## MgZn5Ga6 (space group P2/m)
r2SCAN results
L*: 95
CIELAB a* (+ red, − green): 0.00
CIELAB yellow-blue coordinate b*: -1
CIELAB chroma C*: 1

## Ca3Pd2Zn2P4 (space group P-3m1)
r2SCAN results
L*: 63
CIELAB a* (+ red, − green): 7
CIELAB yellow-blue coordinate b*: 2
CIELAB chroma C*: 8

## Sc2Ag4Zn3 (space group Fmmm)
r2SCAN results
L*: 80
CIELAB a* (+ red, − green): 1
CIELAB yellow-blue coordinate b*: 10
CIELAB chroma C*: 10

## HfNb3 (space group Cmcm)
r2SCAN results
L*: 78
CIELAB a* (+ red, − green): 6
CIELAB yellow-blue coordinate b*: 5
CIELAB chroma C*: 8

## LaZn2Ge (space group P4/mmm)
r2SCAN results
L*: 87
CIELAB a* (+ red, − green): -3
CIELAB yellow-blue coordinate b*: 7
CIELAB chroma C*: 7

## MnFe2SnN (space group P4/mmm)
r2SCAN results
L*: 77
CIELAB a* (+ red, − green): 0.00
CIELAB yellow-blue coordinate b*: 1
CIELAB chroma C*: 1

## Ag3Bi2SnSe6 (space group C2/m)
r2SCAN results
L*: 78
CIELAB a* (+ red, − green): -3
CIELAB yellow-blue coordinate b*: -5
CIELAB chroma C*: 5

## Mg4IrZn (space group I4/mcm)
r2SCAN results
L*: 84
CIELAB a* (+ red, − green): 2
CIELAB yellow-blue coordinate b*: 9
CIELAB chroma C*: 9

## Ca2Ag (space group C2/m)
r2SCAN results
L*: 88
CIELAB a* (+ red, − green): 2
CIELAB yellow-blue coordinate b*: 5
CIELAB chroma C*: 6

## Mg2ZrRh4Ge (space group P4/mmm)
r2SCAN results
L*: 78
CIELAB a* (+ red, − green): 0.00
CIELAB yellow-blue coordinate b*: 3
CIELAB chroma C*: 3

## CaAu2Ge2 (space group I4/mmm)
r2SCAN results
L*: 73
CIELAB a* (+ red, − green): -2
CIELAB yellow-blue coordinate b*: -8
CIELAB chroma C*: 9

## ScPdSi (space group Pnma)
r2SCAN results
L*: 75
CIELAB a* (+ red, − green): 1
CIELAB yellow-blue coordinate b*: 3
CIELAB chroma C*: 4